DFT results

- Y₂NiRu₃ (space group R-3m): r²SCAN energy above hull 0.0 meV/atom, cohesive energy 5.64 eV/atom, states at Fermi level 0.49 per eV per atom, unenhanced Sommerfeld coefficient 6.96 mJ/(mol K²), density 8.79 g/cm³
- Lu₃Te₄ (space group Cmmm): a learned potential, harmonic, at constant volume, without any electrons' part, on a structure that the potential relaxed and DFT didn't harmonic heat capacity at 298 K by a learned potential 170.8 J/(mol K)
- Ni₃PtSi₄ (space group P2₁/m): r²SCAN vibrational entropy (50 K) 11.2 J/(mol K), vibrational entropy (100 K) 49.6 J/(mol K), vibrational entropy (200 K) 133.6 J/(mol K), vibrational entropy (298 K) 199.2 J/(mol K), vibrational entropy (600 K) 329.6 J/(mol K), vibrational entropy (1000 K) 428.8 J/(mol K)
- Nb₂Cr₃Ga (space group R-3m): r²SCAN energy above hull 149 meV/atom, cohesive energy 4.40 eV/atom, states at Fermi level 0.58 per eV per atom, unenhanced Sommerfeld coefficient 8.22 mJ/(mol K²), density 8.13 g/cm³
- Ta₅Mn (space group Cmmm): PBEsol+DMFT electronic heat capacity coefficient γ 16.308 mJ/(mol K²)
- FeIr₃ (space group Pmmm): r²SCAN energy above hull 51 meV/atom, cohesive energy 6.57 eV/atom, states at Fermi level 0.87 per eV per atom, unenhanced Sommerfeld coefficient 8.24 mJ/(mol K²), density 19.08 g/cm³, formation energy with spin-orbit coupling -0.069 eV/atom; vs lab value: FeIr3 (chengdeite, Pm-3m): density 19.3 g/cm³ (X-ray density)
- FeV₄S₈ (space group P6₃/mmc): r²SCAN energy above hull 54 meV/atom, cohesive energy 4.63 eV/atom, states at Fermi level 0.10 per eV per atom, unenhanced Sommerfeld coefficient 3.1 mJ/(mol K²), density 3.97 g/cm³
- NZP-type sodium zirconium arsenate (NaZr2(AsO4)3): r²SCAN vibrational entropy (50 K) 34 J/(mol K), vibrational entropy (100 K) 108 J/(mol K), vibrational entropy (200 K) 257 J/(mol K), vibrational entropy (298 K) 376 J/(mol K), vibrational entropy (600 K) 637 J/(mol K), vibrational entropy (1000 K) 851 J/(mol K)